Pt2NiCu9 (space group P4/mmm) by GGA-PBEsol => unit cell volume (12 atoms) 143.9 Å³
MnAlB (space group Cmmm) by HSE => unit cell volume 129.0 Å³, number of formula units Z 4
Zn4OTe2S (space group P-42m) by SevenNet-0 (machine-learned potential) => unit cell volume 178.9 Å³, number of formula units Z 1
BaAg2ZnSn (space group Imm2) by r2SCAN+SOC => unit cell volume (10 atoms) 248.6 Å³
Ba3O2Se (space group P-3m1) by r²SCAN => unit cell volume 153.4 Å³, number of formula units Z 1
pyrochlore lanthanum hafnium oxide (space group Fd-3m) by vdW-DF2 => unit cell volume (88 atoms) 1333 Å³, volume per atom 15.15 Å³
LiSr4B3N6 (space group Im-3m) by r2SCAN+rVV10 => unit cell volume 408.0 Å³, number of atoms in the cell 28
Rb5MnSi2 (space group P63/mmc) by GGA-PBE => unit cell volume (Z = 2) 697.3 Å³
Li2V3AlC28S8 (space group R-3) by r²SCAN => unit cell volume (hexagonal axes, 126 atoms) 1532 Å³
2H-WSSe (space group P63mc) by CHGNet 0.3.0+D3(BJ) (machine-learned potential) => unit cell volume (Z = 2) 111.8 Å³
Ta3CN2 (space group Ama2) by GGA-PBEsol => unit cell volume (24 atoms) 274.9 Å³
Y3Ag2Al (space group P-3m1) by GGA-PBEsol => unit cell volume (Z = 1) 138.3 Å³
CsKCd2OSe2 (space group Cm) by r2SCAN+D3(BJ) => unit cell volume (14 atoms) 378.2 Å³
Ba3SrPBr5 (space group Imm2) by HSE => unit cell volume (20 atoms) 767.1 Å³
In2Te2S (space group R3m) by rev-vdW-DF2 => unit cell volume (hexagonal axes) 428.0 Å³, number of atoms in the cell 15, volume per atom 28.53 Å³
FeIr3 (space group P-6m2) by r²SCAN => unit cell volume (4 atoms) 55.16 Å³
Mn3Sb(PO4)4 (space group Pm) by r2SCAN+U => unit cell volume (Z = 1) 286.8 Å³
Li2V4O11 (space group C2/m) by GGA-PBE => unit cell volume (Z = 2) 397.2 Å³
ScH2Br (space group P21/m) by r²SCAN => unit cell volume (8 atoms) 136.7 Å³
Nb2Pd (space group P4/nmm) by PET-OMAD-S (machine-learned potential) => unit cell volume 99.69 Å³, number of formula units Z 2, volume per atom 16.62 Å³
Ti3Co3GeSi2 (space group P-62m) by r²SCAN => unit cell volume 117.1 Å³, number of formula units Z 1
KBi(IO3)3(OH) (space group P-1) by r2SCANh => unit cell volume (Z = 2) 495.0 Å³
matlockite-type cerium oxychloride by r²SCAN => unit cell volume (6 atoms) 114.6 Å³, volume per atom 19.10 Å³
BaBiBS4 (space group C2/m) by SevenNet-0 (machine-learned potential) => unit cell volume (28 atoms) 721.8 Å³